Computed values

1. TiSnSe3 (No. 11): r2SCAN+rVV10 electric field gradient (EFG) V_zz at titanium nuclei -1.14 ×10²¹ V/m², quadrupole asymmetry parameter for titanium 0.12, magnitude of C_Q(Ti) 6.78 MHz, frequency of the uppermost Ti NQR line 1.45 MHz, electric field gradient (EFG) V_zz at tin nuclei 7.36 ×10²¹ V/m², quadrupole asymmetry parameter for tin 0.88
2. Mg3NiGa3Ge2 (No. 189): r²SCAN electric field gradient (EFG) V_zz at magnesium nuclei -0.54 ×10²¹ V/m², quadrupole asymmetry parameter for magnesium 0.27, magnitude of C_Q(Mg) 2.62 MHz, frequency of the uppermost Mg NQR line 0.775 MHz, electric field gradient (EFG) V_zz at nickel nuclei 3.72 ×10²¹ V/m², quadrupole asymmetry parameter for nickel 0.00
3. Ag2TcF6 (No. 136): r²SCAN electric field gradient (EFG) V_zz at silver nuclei 1.99 ×10²¹ V/m², quadrupole asymmetry parameter for silver 0.97, electric field gradient (EFG) V_zz at technetium nuclei 2.14 ×10²¹ V/m², quadrupole asymmetry parameter for technetium 0.07, magnitude of C_Q(Tc) 6.69 MHz, frequency of the uppermost Tc NQR line 1.11 MHz
4. Y2MgNi2 (No. 127): r²SCAN electric field gradient (EFG) V_zz at yttrium nuclei 4.50 ×10²¹ V/m², quadrupole asymmetry parameter for yttrium 0.09, electric field gradient (EFG) V_zz at magnesium nuclei 0.82 ×10²¹ V/m², quadrupole asymmetry parameter for magnesium 0.00, magnitude of C_Q(Mg) 3.92 MHz, frequency of the uppermost Mg NQR line 1.18 MHz
5. K2Cd2PoO6 (No. 12): r²SCAN electric field gradient (EFG) V_zz at polonium nuclei 6.27 ×10²¹ V/m², quadrupole asymmetry parameter for polonium 0.40
6. Cs2VAs2 (No. 72): r2SCAN+rVV10 electric field gradient (EFG) V_zz at cesium nuclei -5.93 ×10²¹ V/m², quadrupole asymmetry parameter for cesium 0.03, magnitude of C_Q(Cs) 0.492 MHz, frequency of the uppermost Cs NQR line 0.105 MHz, electric field gradient (EFG) V_zz at vanadium nuclei -2.73 ×10²¹ V/m², quadrupole asymmetry parameter for vanadium 0.21
7. Ti2ReB2 (P4/mbm): r²SCAN electric field gradient (EFG) V_zz at titanium nuclei -1.56 ×10²¹ V/m², quadrupole asymmetry parameter for titanium 0.71, magnitude of C_Q(Ti) 9.32 MHz, frequency of the uppermost Ti NQR line 1.89 MHz, electric field gradient (EFG) V_zz at rhenium nuclei 18.5 ×10²¹ V/m², quadrupole asymmetry parameter for rhenium 0.00
8. Hf2Ni3 (No. 139): r²SCAN electric field gradient (EFG) V_zz at hafnium nuclei 7.01 ×10²¹ V/m², quadrupole asymmetry parameter for hafnium 0.00, magnitude of C_Q(Hf) 571 MHz, frequency of the uppermost Hf NQR line 122 MHz
9. cubic CsGeBr3: r2SCAN+rVV10 electric field gradient (EFG) V_zz at cesium nuclei 0.00 ×10²¹ V/m², electric field gradient (EFG) V_zz at germanium nuclei 0.00 ×10²¹ V/m², electric field gradient (EFG) V_zz at bromine nuclei 29.9 ×10²¹ V/m², quadrupole asymmetry parameter for bromine 0.00, magnitude of C_Q(Br) 224 MHz, frequency of the uppermost Br NQR line 112 MHz
10. C8H10CuN8O6 (P-1): r2SCAN+rVV10 electric field gradient (EFG) V_zz at copper nuclei -6.86 ×10²¹ V/m², quadrupole asymmetry parameter for copper 0.87, magnitude of C_Q(Cu) 36.5 MHz, frequency of the uppermost Cu NQR line 20.4 MHz
11. Ca2IrZn3Ge4 (No. 115): r²SCAN electric field gradient (EFG) V_zz at calcium nuclei -0.37 ×10²¹ V/m², quadrupole asymmetry parameter for calcium 0.28, magnitude of C_Q(Ca) 0.366 MHz, frequency of the uppermost Ca NQR line 0.078 MHz
12. La6As2Te3Se (No. 12): r2SCAN+rVV10 electric field gradient (EFG) V_zz at arsenic nuclei 0.76 ×10²¹ V/m², quadrupole asymmetry parameter for arsenic 0.33, magnitude of C_Q(As) 5.75 MHz, frequency of the uppermost As NQR line 2.93 MHz, electric field gradient (EFG) V_zz at selenium nuclei -0.36 ×10²¹ V/m², quadrupole asymmetry parameter for selenium 0.31
13. C14H12Cl2N2 (No. 14): r2SCAN+rVV10 electric field gradient (EFG) V_zz at nitrogen nuclei -10.7 ×10²¹ V/m², quadrupole asymmetry parameter for nitrogen 0.27, magnitude of C_Q(N) 5.28 MHz, frequency of the uppermost N NQR line 4.31 MHz, electric field gradient (EFG) V_zz at chlorine nuclei 35.6 ×10²¹ V/m², quadrupole asymmetry parameter for chlorine 0.15
14. RaBPO5 (No. 154): r²SCAN electric field gradient (EFG) V_zz at phosphorus nuclei 5.46 ×10²¹ V/m², quadrupole asymmetry parameter for phosphorus 0.96
15. CuSc6I10 (No. 2): r2SCAN+rVV10 electric field gradient (EFG) V_zz at copper nuclei -0.48 ×10²¹ V/m², quadrupole asymmetry parameter for copper 0.99, magnitude of C_Q(Cu) 2.54 MHz, frequency of the uppermost Cu NQR line 1.46 MHz
16. C2H4K2N8O2 (No. 14): r2SCAN+rVV10 electric field gradient (EFG) V_zz at potassium nuclei -0.88 ×10²¹ V/m², quadrupole asymmetry parameter for potassium 0.45, magnitude of C_Q(K) 1.29 MHz, frequency of the uppermost K NQR line 0.665 MHz, electric field gradient (EFG) V_zz at carbon nuclei 1.19 ×10²¹ V/m², quadrupole asymmetry parameter for carbon 0.90